Calculated properties

When tetragonal MoN₄Ti₄ (#87) is calculated with r2SCAN, the interband ε2 at 0.5 eV is 73, the interband ε2 at 0.75 eV is 60, the interband ε2 at 1 eV is 40, the interband ε2 at 1.25 eV is 34, the interband ε2 at 1.5 eV is 27 and the interband ε2 at 2 eV is 27. When MgRh4CuGa2 (P4/mmm) is calculated with r2SCAN, the interband ε2 at 0.5 eV is 52, the interband ε2 at 0.75 eV is 41, the interband ε2 at 1 eV is 23, the interband ε2 at 1.25 eV is 17, the interband ε2 at 1.5 eV is 16 and the interband ε2 at 2 eV is 16. We ran r2SCAN on tetragonal C₂LaMnRu (#119) and found that its interband ε2 at 0.5 eV is 17, its interband ε2 at 0.75 eV is 20, its interband ε2 at 1 eV is 29, its interband ε2 at 1.25 eV is 28, its interband ε2 at 1.5 eV is 25 and its interband ε2 at 2 eV is 18. We ran r2SCAN on tetragonal Al₂Rh₃Zn (#123) and found that its interband ε2 at 3 eV is 12 and its interband ε2 at 5 eV is 4.5. We ran r2SCAN on tetragonal Ca₃Ga₄Y (#123) and found that its interband ε2 at 3 eV is 10 and its interband ε2 at 5 eV is 4.3. When tetragonal Ir₂MgPa₂ (#127) is calculated with r2SCAN, the interband ε2 at 0.5 eV is 95, the interband ε2 at 0.75 eV is 59, the interband ε2 at 1 eV is 42, the interband ε2 at 1.25 eV is 36, the interband ε2 at 1.5 eV is 29 and the interband ε2 at 2 eV is 24. We ran r2SCAN on tetragonal Al₂Zn (#139) and found that its interband ε2 at 0.5 eV is 65, its interband ε2 at 0.75 eV is 35, its interband ε2 at 1 eV is 29, its interband ε2 at 1.25 eV is 15, its interband ε2 at 1.5 eV is 11 and its interband ε2 at 2 eV is 41. When rhombohedral Al₂AuBa (#160) is calculated with r2SCAN, the interband ε2 at 3 eV is 7.6 and the interband ε2 at 5 eV is 4.9.